Computed values

1. monoclinic Sr2InTaO6 (space group #14), point defect V_{O}, 4e site (0.33, 0.23, 0.04): r²SCAN with HSE06 band edges (remark: further charges may be stable) zero-phonon line (ZPL) for hole capture at q = +1 3.15 eV, reorganisation energy λ for hole capture by a centre of charge +1 1.13 eV, average phonon energy for hole capture in charge state +1 50 meV, lower-bound estimate of the Huang–Rhys parameter S for hole trapping in charge state +1 22.4, classical hole capture barrier from the configuration coordinate diagram (initial charge +1) 0.90 eV, luminescence band maximum for radiative capture of a hole by the defect with charge +1 2.02 eV
2. trigonal La3Ga5SnO14 (space group #150), point defect Cr_{Sn}: r²SCAN with HSE06 band edges (remark: By its imaginary polar vibration the perfect crystal would distort at 0 K, and these numbers are for the undistorted form) zero-phonon line (ZPL) for hole capture at q = -1 2.65 eV, reorganisation energy λ for hole capture by a centre of charge -1 1.03 eV, average phonon energy for hole capture in charge state -1 63 meV, lower-bound estimate of the Huang–Rhys parameter S for hole trapping in charge state -1 16.3, classical hole capture barrier from the configuration coordinate diagram (initial charge -1) 0.63 eV, luminescence band maximum for radiative capture of a hole by the defect with charge -1 1.61 eV
3. zinc blende GeSi, point defect Y_{Ge}: r²SCAN with HSE06 band edges ZPL (e⁻ capture at q = 0) 0.69 eV, Franck-Condon shift dFC for capture of an electron by a center of charge 0 0.20 eV, average phonon energy ⟨ħω⟩ for electron trapping at a defect of charge 0 22 meV, lower bound to the Huang-Rhys S factor for electron capture at a centre in charge state 0 9.4, classical electron capture barrier for charge state 0 0.29 eV, Eem (radiative e⁻ capture, initial charge 0) 0.49 eV
4. monoclinic AlV3O9 (space group #15), point defect H_{i}: r²SCAN with HSE06 band edges zero-phonon line (ZPL) for hole capture at q = 0 2.74 eV, reorganisation energy λ for hole capture by a centre of charge 0 0.73 eV, average phonon energy for hole capture in charge state 0 108 meV, lower-bound estimate of the Huang–Rhys parameter S for hole trapping in charge state 0 6.8, classical hole capture barrier from the configuration coordinate diagram (initial charge 0) 1.38 eV, luminescence band maximum for radiative capture of a hole by the defect with charge 0 2.01 eV
5. 2H-tungsten(IV) sulfide (space group #194), point defect V_{S}: r²SCAN+rVV10 with HSE06 band edges zero-phonon line (ZPL) for hole capture at q = -1 1.16 eV, reorganisation energy λ for hole capture by a centre of charge -1 0.10 eV, average phonon energy for hole capture in charge state -1 23 meV, lower-bound estimate of the Huang–Rhys parameter S for hole trapping in charge state -1 4.2, classical hole capture barrier from the configuration coordinate diagram (initial charge -1) 2.91 eV, luminescence band maximum for radiative capture of a hole by the defect with charge -1 1.06 eV
6. monoclinic rubidium tantalate, point defect F_{O}, on the 4i (0.33, 0, 0.91) site: r²SCAN with HSE06 band edges (remark: further charges may be stable) zero-phonon line (ZPL) for hole capture at q = 0 4.37 eV, reorganisation energy λ for hole capture by a centre of charge 0 1.03 eV, average phonon energy for hole capture in charge state 0 80 meV, lower-bound estimate of the Huang–Rhys parameter S for hole trapping in charge state 0 12.9, classical hole capture barrier from the configuration coordinate diagram (initial charge 0) 2.73 eV, luminescence band maximum for radiative capture of a hole by the defect with charge 0 3.35 eV
7. triclinic Ge4Se3S (space group #2), point defect Zr_{Ge}, on the 2i (0.24, 0.62, 0.62) site: r²SCAN+rVV10 with HSE06 band edges (remark: further charges may be stable) ZPL (e⁻ capture at q = +2) 0.90 eV, Franck-Condon shift dFC for capture of an electron by a center of charge +2 0.20 eV, average phonon energy ⟨ħω⟩ for electron trapping at a defect of charge +2 18 meV, lower bound to the Huang-Rhys S factor for electron capture at a centre in charge state +2 11.2, classical electron capture barrier for charge state +2 0.63 eV, Eem (radiative e⁻ capture, initial charge +2) 0.71 eV
8. AlN (aluminium nitride), point defect N_{i}: HSE06 ZPL (e⁻ capture at q = 0) 2.86 eV, Franck-Condon shift dFC for capture of an electron by a center of charge 0 1.21 eV, Eem (radiative e⁻ capture, initial charge 0) 1.65 eV, emission FWHM at 300 K for electron capture in charge state 0 0.81 eV
9. 3R-molybdenum(IV) telluride, point defect V_{Te}, at (0, 0, 0.25), Wyckoff 3a: r²SCAN+rVV10 with HSE06 band edges (remark: further charges may be stable) zero-phonon line (ZPL) for hole capture at q = -1 0.82 eV, reorganisation energy λ for hole capture by a centre of charge -1 0.12 eV, average phonon energy for hole capture in charge state -1 17 meV, lower-bound estimate of the Huang–Rhys parameter S for hole trapping in charge state -1 7.4, classical hole capture barrier from the configuration coordinate diagram (initial charge -1) 0.97 eV, luminescence band maximum for radiative capture of a hole by the defect with charge -1 0.69 eV
10. GeSi2O6 (space group C2/c), F on O's site, site 8f at 0.11 0.12 0.55: r²SCAN with HSE06 band edges zero-phonon line (ZPL) for hole capture at q = 0 3.94 eV, reorganisation energy λ for hole capture by a centre of charge 0 2.38 eV, average phonon energy for hole capture in charge state 0 56 meV, lower-bound estimate of the Huang–Rhys parameter S for hole trapping in charge state 0 42.3, classical hole capture barrier from the configuration coordinate diagram (initial charge 0) 0.26 eV, luminescence band maximum for radiative capture of a hole by the defect with charge 0 1.56 eV
11. ilmenite-type calcium metastannate, point defect Sn_{Ca}: r²SCAN with HSE06 band edges (remark: further charges may be stable) zero-phonon line (ZPL) for hole capture at q = 0 3.22 eV, reorganisation energy λ for hole capture by a centre of charge 0 0.96 eV, average phonon energy for hole capture in charge state 0 52 meV, lower-bound estimate of the Huang–Rhys parameter S for hole trapping in charge state 0 18.3, luminescence band maximum for radiative capture of a hole by the defect with charge 0 2.26 eV
12. LiGaSi2O6 clinopyroxene (space group #15), point defect V_{Ga}: r²SCAN with HSE06 band edges (remark: The perfect crystal gains by a distortion that a defect or a carrier set off in another calculation, so it is probably unstable at 0 K, and these numbers are for the undistorted form) ZPL (e⁻ capture at q = -2) 2.94 eV, Franck-Condon shift dFC for capture of an electron by a center of charge -2 1.38 eV, average phonon energy ⟨ħω⟩ for electron trapping at a defect of charge -2 91 meV, lower bound to the Huang-Rhys S factor for electron capture at a centre in charge state -2 15.2, classical electron capture barrier for charge state -2 0.44 eV, Eem (radiative e⁻ capture, initial charge -2) 1.56 eV